Formula & Symmetry & Functional & Electronic specific heat coefficient C$_{el}$/T [mJ/(mol K²)] \\
\hline
MnFe4Co & P3m1 & PBEsol+DMFT & 26.964 \\